Calculated properties

compound & space group & functional & result \\
\hline
Cd2 Ge1 O6 Zn3 & R3, No. 146 & PET-OMat-S (machine-learned potential) & unit-cell volume (hexagonal axes, 36 atoms) 512.1 Å³ \\
ordered EuSe0.25Te0.75 & R-3m, No. 166 & r2SCAN & volume of the conventional unit cell (hexagonal axes, 24 atoms) 805.1 Å³ \\
tetragonal scheelite BiVO4 & I41/a, No. 88 & r2SCAN & volume of the conventional unit cell 304.8 Å³; number of atoms in the cell 24; volume per atom 12.70 Å³ \\
As1 Hf2 Te2 & R-3m, No. 166 & r²SCAN+rVV10 & unit cell volume (hexagonal axes, Z = 3) 386.7 Å³ \\
Fr1 In1 O8 Se2 & P-3, No. 147 & r2SCAN & unit cell volume 216.8 Å³; number of atoms in the cell 12; volume per atom 18.07 Å³ \\
MgZn2CoF8 & P-1 & r2SCAN & unit-cell volume (Z = 1) 136.5 Å³ \\
CuAu-ordered In0.5Ga0.5P & P-4m2, No. 115 & MACE-MPA-0 (machine-learned potential) & conventional cell volume (4 atoms) 95.10 Å³ \\
I1 Sb2 Te1 & R-3m, No. 166 & r²SCAN+rVV10 & volume of the unit cell (hexagonal axes) 862.1 Å³; number of atoms in the cell 24 \\
C1 Sc1 Ta1 & Pmmn, No. 59 & r2SCAN & unit-cell volume 92.64 Å³; number of atoms in the cell 6; volume per atom 15.44 Å³ \\
Au1 In2 & Fm-3m, No. 225 & r2SCAN & cell volume (Z = 4) 283.8 Å³ \\
Se3 Sn1 Zr1 & P3m1, No. 156 & r²SCAN+rVV10 & conventional cell volume 137.3 Å³; number of atoms in the cell 5 \\
TaNbS5 & Pm & PBEsol & cell volume (7 atoms) 167.1 Å³ \\
Co1 W7 & Cmmm, No. 65 & PBEsol & cell volume V (Z = 2) 242.8 Å³; volume per atom 15.17 Å³ \\
Sc3TiRu4 & P4/mmm & r2SCAN & volume of the unit cell (Z = 1) 126.2 Å³ \\
B3 Ga1 N3 P1 & R3m, No. 160 & PET-OMat-S (machine-learned potential) & unit cell volume (hexagonal axes) 210.5 Å³; number of atoms in the cell 24 \\
Mg4PdAg2Au & R-3m & r2SCAN & unit cell volume (hexagonal axes) 414.2 Å³; number of formula units Z 3 \\